First-principles data

face-centered cubic Pt(110) on a hexagonal AgCoO2(10-10) substrate, fit 2
functional: r²SCAN+rVV10
shortest interatomic distance across the interface: 2.03 angstrom
interfacial dipole energy: 0.713 eV

tetragonal TaO2(101) on a cubic Xe(111) substrate
functional: r²SCAN+rVV10
shortest interatomic distance across the interface: 3.26 angstrom

hexagonal MoC(10-10) on a trirutile MgSb2O6(100) substrate
functional: r²SCAN+rVV10
shortest interatomic distance across the interface: 1.29 angstrom
interfacial dipole energy: -0.931 eV

hexagonal MoN(10-11) on an orthorhombic ZnAs(001) substrate
functional: r²SCAN+rVV10
shortest interatomic distance across the interface: 2.01 angstrom
interfacial dipole energy: -0.56 eV

tetragonal TaMoN(001) on a t-ZrO2(001) substrate
functional: r²SCAN+rVV10
shortest interatomic distance across the interface: 2.09 angstrom
interfacial dipole energy: -0.841 eV

cuprite Cu2O(110) on a cubic CdS(110) substrate
functional: r²SCAN+rVV10
shortest interatomic distance across the interface: 2.15 angstrom

CsCl-type YAg(110) on a zinc-blende BN(110) substrate
functional: r²SCAN+rVV10
shortest interatomic distance across the interface: 2.43 angstrom
interfacial dipole energy: -1.61 eV

Fm-3m TiN(100) on Fm-3m NaI(100)
functional: r²SCAN+rVV10
shortest interatomic distance across the interface: 2.75 angstrom
interfacial dipole energy: 0.0395 eV

CsCl-type VTc(100) on a tetragonal SnF4(001) substrate
functional: r²SCAN+rVV10
shortest interatomic distance across the interface: 1.88 angstrom
interfacial dipole energy: -2.65 eV

hexagonal YSi2(11-20) on an orthorhombic Bi2O2S(021) substrate
functional: r²SCAN+rVV10
shortest interatomic distance across the interface: 2.15 angstrom
interfacial dipole energy: 0.126 eV

hexagonal Hf5Si3(0001) on an α-CaF2(111) substrate
functional: r²SCAN+rVV10
shortest interatomic distance across the interface: 2.16 angstrom
interfacial dipole energy: 1.28 eV

monoclinic Cu6Sn5(001) on a cubic InAs(110) substrate
functional: r²SCAN+rVV10
shortest interatomic distance across the interface: 2.31 angstrom
interfacial dipole energy: -0.17 eV